DFT results

compound; symmetry; theory; result
Ni4GePt; P-6m2; PBEsol; "unit cell volume 71.56 Å³; number of formula units Z 1"
SnSiC4As8; P-43m, no. 215; PBEsol; "unit cell volume 1072 Å³; number of formula units Z 1"
TiO2; P6222; WC; unit cell volume (9 atoms) 176.9 Å³
(NH4)2K3Al4TaF22; P1; HSE06; "volume of the unit cell (Z = 1) 485.2 Å³; volume per atom 12.13 Å³"
C14H10Cl4FeO2S7; P-1, no. 2; r²SCAN+D3(BJ); volume of the unit cell (76 atoms) 1078 Å³
Sn8(CNTe)(SCN)7F8; Cm, no. 8; HSE06+D3; "volume of the conventional unit cell 1580 Å³; number of formula units Z 2"
NiCuIn4 intermetallic; P4/mmm, no. 123; r²SCAN; "unit cell volume 120.4 Å³; number of atoms in the cell 6"
TiPd2 intermetallic; I4/mmm, no. 139; N12; unit cell volume (Z = 2) 90.35 Å³
RuSi; Immm; MACE-MPA-0 (machine-learned potential); "cell volume V 105.9 Å³; number of atoms in the cell 8"
Nb2MoAl intermetallic; P42/mmc, no. 131; HSE06; "unit cell volume (8 atoms) 131.0 Å³; volume per atom 16.38 Å³"
ordered Cd0.5Zn0.5Te; Pmc21, no. 26; r²SCAN; volume of the conventional unit cell (8 atoms) 254.3 Å³
Al4P2AsSb; Pmm2; PET-OMat-S (machine-learned potential); "volume of the conventional unit cell 188.8 Å³; number of formula units Z 1; volume per atom 23.60 Å³"